crystal, symmetry, functional, rigidity modulus [GPa], modulus of elasticity in tension [GPa], lateral contraction ratio ν, crystallographic density Dx [g cm⁻³], incompressibility K [GPa], universal anisotropy
ScTaCr4, F-43m, r²SCAN, 77.9, 208, 0.33, 8.55, 209, 0.09
intermetallic HfNbMoIr, F-43m, r²SCAN, 108, 279, 0.30, 13.8, 229, 0.35